First-principles data

Ti2VRu6SnGe2 in I4/mmm; PBEsol (remark: the magnetic order is undecided); maximum local moment m_max 0.98 μ_B; volume magnetization μ0M 0.00 T; magnitude of the spin polarization at the Fermi level 0.00 %; energetic preference for ferromagnetism over the lowest-lying alternative ordering -1 meV per magnetic atom
MgSbF5 in P21/c, 121Sb Mössbauer spectrum; r2SCAN; isomer shift (IS) at the Sb site relative to InSb -8.23 mm/s; nuclear quadrupole coupling constant of antimony 10.30 mm/s; principal EFG component Vzz at the Sb site -23.5 ×10²¹ V/m²; EFG asymmetry parameter η at the Sb site 0.07
Na3GeTaSi3O12 in Ia-3; DD-RSH-CAM with spin-orbit coupling; calculated bandgap 7.3 eV
TiO2(112) (I4_1/amd)/tetragonal BiOF(001) junction; r2SCAN+rVV10; separation work 1.30 J/m²; shortest film–substrate distance 1.96 Å; interface dipole 1.34 eV
PrAgPb in P6_3mc, hole-type charge carriers; HSE06; largest ratio of power factor to scattering time at 300 K 0.38 ×10¹⁰ W/(m K² s); largest ratio of power factor to scattering time at 600 K 2.1 ×10¹⁰ W/(m K² s); largest ratio of power factor to scattering time at 900 K 5.4 ×10¹⁰ W/(m K² s)
Ag6CoF12 in R-3, (0001) surface, ending in 3 F over 3 F and 3 Ag; r2SCAN; E_surf 0.2 J/m²
GeSb3 in R-3m; PET-MAD-S 1.6 (machine-learned potential); mean atomic volume 30 Å^3/atom
Hf2PdSb3 in P-4m2, dilute W solute; r2SCAN (remark: it replaces Hf; with a chemical potential of -1.07 eV for the replaced atom); solution energy relative to the elemental solute 1.49 eV
Na2[B(OH)4]Cl in P4/nmm; r2SCAN; hole eff. mass (ab plane) 3.5 m0; effective hole mass along the crystallographic c axis 39 m0
Sc5ZrSn3 in P6_3/mcm; r2SCAN; Sc 3d projected DOS at the Fermi level (states/eV per Sc atom) 0.74; Zr 4d projected DOS at the Fermi level (states/eV per Zr atom) 1.18; Sn 5s projected DOS at the Fermi level (states/eV per Sn atom) 0.010; Sn 5p projected DOS at the Fermi level (states/eV per Sn atom) 0.090
Fe3Ga2Si3 in P-1; r2SCAN; calculated volume deformation potential of the minimum direct band gap -0.89 eV; B 154 GPa
MgCu2In2 in Pmmn; r2SCAN; elastic modulus c11 149 GPa; elastic modulus c12 31.8 GPa; elastic modulus c13 61.7 GPa; elastic modulus c22 138 GPa; elastic modulus c23 48.0 GPa; elastic modulus c33 131 GPa